First-principles data

According to DFT (r2SCAN), MgPd3Al3 in R-3m has a mean Bader basin volume (Mg) of 5.6 Å³, a mean Bader basin volume (Pd) of 26.1 Å³ and a mean Bader basin volume (Al) of 9.5 Å³.